Sc4N3 (C2/m) by phonons alone in PBEsol, at 300 K -> mean free path of electrons at 300 K 11.4 nm
Sc3Se2S2 (C2/m) by phonons alone in PBEsol, at 300 K -> mean free path of electrons at 300 K 9.1 nm